GdCo2Ni2B (gadolinium cobalt nickel boride) (Cmm2)
functional: r2SCAN
volume of the conventional unit cell (Z = 4): 295.2 Å³
volume per atom: 12.30 Å³

VNbC2 (vanadium niobium carbide) (Pmm2)
functional: PBEsol
conventional cell volume: 40.83 Å³
number of formula units Z: 1

Hf2TiTe6 (hafnium titanium telluride) (P-31m)
functional: r2SCAN+D3(BJ)
cell volume V (9 atoms): 265.0 Å³
volume per atom: 29.45 Å³

SiS2 (P3221)
functional: PET-OMAD-S (machine-learned potential)
conventional cell volume: 188.8 Å³
number of atoms in the cell: 9
volume per atom: 20.97 Å³

HfVTi2N4 (hafnium vanadium titanium nitride) (Pmm2)
functional: PET-MAD-S 1.6 (machine-learned potential)
unit cell volume: 78.27 Å³
number of atoms in the cell: 8

Co2MnPd intermetallic (P4/nmm)
functional: LDA
unit-cell volume: 90.77 Å³
number of formula units Z: 2

CaRhCl6 (calcium rhodium chloride) (R-3m)
functional: r2SCAN
unit cell volume (hexagonal axes): 739.0 Å³
number of atoms in the cell: 24

Ca2CdAsBi (Cmc21)
functional: HSE06
cell volume V (20 atoms): 577.3 Å³

TiNb2Mo4Ag intermetallic (C2/m)
functional: HSE06
unit-cell volume: 258.8 Å³
number of atoms in the cell: 16

PdAg2S (Cmcm)
functional: r2SCAN+rVV10
conventional cell volume (16 atoms): 272.2 Å³

Ca2MgPAs (Cmc21)
functional: r2SCAN
unit cell volume: 491.1 Å³
number of formula units Z: 4

NaB2H7 (C2)
functional: r2SCAN
unit cell volume: 177.4 Å³
number of atoms in the cell: 20

Sb2Ga3BP6 (Pmm2)
functional: vdW-DF2
volume of the conventional unit cell: 277.4 Å³
number of atoms in the cell: 12
volume per atom: 23.12 Å³

Dy3Sc8Ni4 (Fm-3m)
functional: PBE
volume of the unit cell (120 atoms): 2502 Å³
volume per atom: 20.85 Å³

Ca4Zn3HgAs4 (calcium zinc mercury arsenide) (P1)
functional: r2SCAN+D3(BJ)-ATM
unit cell volume: 276.9 Å³
number of atoms in the cell: 12

Sn2SO2 (Cm)
functional: r2SCAN+rVV10
volume of the unit cell: 379.5 Å³
number of formula units Z: 4